First-principles data

ZnGaAsS [R3m], Ga vacancy by r²SCAN with HSE06 band edges (remark: further charges may be stable) -> unpaired electrons (charge +1) 0.00, unpaired electrons (charge -1) 0.00, unpaired electrons (charge -2) 1, unpaired electrons (charge -3) 0.00
La6MoO12 [R-3], interstitial La by r²SCAN with HSE06 band edges (remark: further charges may be stable) -> unpaired electrons (charge +3) 0.00, unpaired electrons (charge +2) 1, unpaired electrons (charge +1) 0.00
InAsS4 [I-4, tetragonal], V_S defect by r²SCAN+rVV10 with HSE06 band edges -> unpaired electrons (charge +2) 0.00, unpaired electrons (charge +1) 1, unpaired electrons (charge 0) 0.00, unpaired electrons (charge -1) 1, unpaired electrons (charge -2) 0.00
ordered Cd0.5Zn0.5O [Pna21, orthorhombic], V_Zn defect by r²SCAN with HSE06 band edges (remark: further charges may be stable) -> unpaired electrons (charge +2) 0.00, unpaired electrons (charge 0) 0.00, unpaired electrons (charge -1) 1, unpaired electrons (charge -2) 0.00
Al4Y2Sr6O15 [C2, monoclinic], V_Sr defect, site 4c at 0.16 0.56 0.97 by r²SCAN with HSE06 band edges (remark: further charges may be stable) -> unpaired electrons (charge -1) 1, unpaired electrons (charge -2) 0.00
ordered Hf0.5Ti0.5O2 [P-1, triclinic], Ce_Hf defect by r²SCAN with HSE06 band edges (remark: further charges may be stable) -> unpaired electrons (charge +2) 0.00, unpaired electrons (charge 0) 0.00, unpaired electrons (charge -1) 1
Pt3Rb2S4 [Fmmm, orthorhombic], V_S defect by r²SCAN+rVV10 with HSE06 band edges -> unpaired electrons (charge +1) 1, unpaired electrons (charge 0) 0.00, unpaired electrons (charge -1) 1
grossular (Al2Ca3Si3O12), La_Ca defect by r²SCAN with HSE06 band edges (remark: further charges may be stable) -> unpaired electrons (charge +1) 0.00, unpaired electrons (charge 0) 1
ordered Hf0.875Zr0.125O2 [P-1, triclinic], Zr_i defect by r²SCAN with HSE06 band edges (remark: further charges may be stable) -> unpaired electrons (charge +4) 0.00, unpaired electrons (charge +3) 1, unpaired electrons (charge +2) 0.00, unpaired electrons (charge +1) 1, unpaired electrons (charge 0) 0.00
HfRbF5 [Cmce, orthorhombic], Nb_Hf defect by r²SCAN with HSE06 band edges -> unpaired electrons (charge +1) 0.00, unpaired electrons (charge 0) 1, unpaired electrons (charge -1) 2
Sr3As4 [Fdd2, orthorhombic], Te_As defect, site 16b at 0.09 0.33 0.48 by r²SCAN+rVV10 with HSE06 band edges -> unpaired electrons (charge +1) 0.00, unpaired electrons (charge 0) 1, unpaired electrons (charge -1) 0.00
Bi2CaO4 [C2/c, monoclinic], N_O defect, site 8f at 0.22 0.18 0.16 by r²SCAN with HSE06 band edges -> unpaired electrons (charge +1) 0.00, unpaired electrons (charge 0) 1, unpaired electrons (charge -1) 0.00
KSi2P3 [C2/c, monoclinic], Al_Si defect, site 8f at 0.25 0.19 0.75 by r²SCAN with HSE06 band edges -> unpaired electrons (charge 0) 1, unpaired electrons (charge -1) 0.00
4H-tin disulfide, S_i defect by r²SCAN+rVV10 with HSE06 band edges (remark: further charges may be stable) -> unpaired electrons (charge +4) 0.00, unpaired electrons (charge +3) 1, unpaired electrons (charge +2) 0.00, unpaired electrons (charge 0) 0.00
Cu3GaAl2Se6 [C2], Ga vacancy by r²SCAN with HSE06 band edges (remark: further charges may be stable) -> unpaired electrons (charge -1) 2, unpaired electrons (charge -3) 0.00
CdC4N2H4Cl2 [C2/m, monoclinic], V_H defect by r²SCAN+rVV10 with HSE06 band edges -> unpaired electrons (charge +1) 0.00, unpaired electrons (charge 0) 1, unpaired electrons (charge -1) 0.00